Calculated properties

FeCoNiIr (#47) | r2SCAN | optical reflectivity R at 450 nm 60 % | optical reflectivity R at 550 nm 66 % | optical reflectivity R at 633 nm 66 % | optical reflectivity R at 650 nm 66 %
La2RhPdP2 (#187) | r2SCAN | optical reflectivity R at 450 nm 41 % | optical reflectivity R at 550 nm 31 % | optical reflectivity R at 633 nm 44 % | optical reflectivity R at 650 nm 44 %
Y2Al2Sn (#65) | r2SCAN | optical reflectivity R at 450 nm 55 % | optical reflectivity R at 550 nm 55 % | optical reflectivity R at 633 nm 60 % | optical reflectivity R at 650 nm 60 %
La4ScGa5 (#123) | r2SCAN | optical reflectivity R at 450 nm 60 % | optical reflectivity R at 550 nm 62 % | optical reflectivity R at 633 nm 60 % | optical reflectivity R at 650 nm 61 %
YCo2RuC (#123) | r2SCAN | optical reflectivity R at 450 nm 47 % | optical reflectivity R at 550 nm 48 % | optical reflectivity R at 633 nm 53 % | optical reflectivity R at 650 nm 53 %
VCo2Al3 (#123) | r2SCAN | optical reflectivity R at 450 nm 51 % | optical reflectivity R at 550 nm 57 % | optical reflectivity R at 633 nm 58 % | optical reflectivity R at 650 nm 58 %
Ba2Ag4Sn3Sb (#115) | r2SCAN | optical reflectivity R at 450 nm 46 % | optical reflectivity R at 550 nm 36 % | optical reflectivity R at 633 nm 49 % | optical reflectivity R at 650 nm 52 %
ScCoPtGa (#216) | r2SCAN | optical reflectivity R at 450 nm 44 % | optical reflectivity R at 550 nm 47 % | optical reflectivity R at 633 nm 48 % | optical reflectivity R at 650 nm 50 %
Y2CoIrSi4 (Amm2) | r2SCAN | optical reflectivity R at 450 nm 43 % | optical reflectivity R at 550 nm 45 % | optical reflectivity R at 633 nm 50 % | optical reflectivity R at 650 nm 51 %
TaRuIrZn (#216) | r2SCAN | optical reflectivity R at 450 nm 48 % | optical reflectivity R at 550 nm 54 % | optical reflectivity R at 633 nm 54 % | optical reflectivity R at 650 nm 54 %
Ti3NbB4 (Pm) | r2SCAN | optical reflectivity R at 450 nm 48 % | optical reflectivity R at 550 nm 49 % | optical reflectivity R at 633 nm 49 % | optical reflectivity R at 650 nm 49 %
VRuIr2 (Ama2) | r2SCAN | optical reflectivity R at 450 nm 71 % | optical reflectivity R at 550 nm 66 % | optical reflectivity R at 633 nm 64 % | optical reflectivity R at 650 nm 63 %